DFT results

compound & system & functional & remark & result \\
\hline
silicon replacing germanium at the interface between TiGe2(010) and Ge(001) & impurity sheet density 1.24×10¹⁴ cm⁻² & HSE06 & the contact is strongly strained; an idealized interface; the same calculation in r2SCAN failed its lab check & segregation energy from bulk Ge -0.10 eV; interface segregation energy with respect to a bulk-like site in TiGe2 -0.04 eV; site energy inside TiGe2 with respect to that inside Ge -0.06 eV \\
S_As or S_P at the In0.5Ga0.5P/GaAs(001) interface & impurity sheet density 0.78×10¹⁴ cm⁻² & r²SCAN & - & interface segregation energy with respect to a bulk-like site in GaAs -0.20 eV; interface segregation energy with respect to a bulk-like site in In0.5Ga0.5P 0.01 eV \\
Al substituting for Si at the TiN(001)/Si(001) interface & impurity sheet density 0.67×10¹⁴ cm⁻² & r²SCAN & an idealized interface; this method failed its lab check & segregation energy from bulk Si -1.71 eV; electron Schottky barrier height shift, doped minus undoped 0.08 eV \\
Mg_Ga at the interface of Al(001) with As-terminated GaAs(001) & impurity sheet density 1.56×10¹⁴ cm⁻² & r²SCAN & the reference site may not be converged; an idealized interface; this method failed its lab check on Si and Ge & interface segregation energy with respect to a bulk-like site in GaAs -0.51 eV \\
Mg in place of Ga or In at the interface of In0.5Ga0.5As on InP(001) & 1.43×10¹⁴ per cm² & r²SCAN & - & interface segregation energy with respect to a bulk-like site in InP -0.13 eV; interface segregation energy with respect to a bulk-like site in In0.5Ga0.5As 0.07 eV; site-energy difference ΔE (In0.5Ga0.5As interior − InP interior) -0.20 eV \\
Zn in place of Ge or Si at the interface of Ge on Si0.25Ge0.75(001) & 0.79×10¹⁴ per cm² & r²SCAN & the alloy is an ordered stand-in & interface segregation energy with respect to a bulk-like site in Si0.25Ge0.75 -0.19 eV; segregation energy from bulk Ge 0.06 eV \\
Sc_Al or Sc_In at the In0.5Al0.5As/InP(001) interface & impurity sheet density 0.72×10¹⁴ cm⁻² & r²SCAN & - & interface segregation energy with respect to a bulk-like site in InP -0.01 eV; interface segregation energy with respect to a bulk-like site in In0.5Al0.5As -0.16 eV; change in the band offsets of In0.5Al0.5As relative to InP 0.00 eV \\
Te in place of Si at the interface of MoSi2(110) on Si(111) & 0.49×10¹⁴ per cm² & r²SCAN & the contact is strongly strained; an idealized interface; this method failed its lab check & segregation energy from bulk Si -1.82 eV; interface segregation energy with respect to a bulk-like site in MoSi2 -3.06 eV \\